First-principles data

monoclinic Co3RhTe8 [C2/m, monoclinic] by r²SCAN+rVV10 → shortest interlayer contact distance d_min 3.51 Å